DFT results

With r²SCAN, we obtain for Ca₃Al₂P₄ (No. 15) an absorption length at 30.4 nm (TDDFT) of 31.2 nm, an absorption length at 58.4 nm (TDDFT) of 61.6 nm, a reflectance at a wavelength of 30.4 nm from time-dependent density functional theory of 0.88 % and a reflectance at a wavelength of 58.4 nm from time-dependent density functional theory of 1.7 %.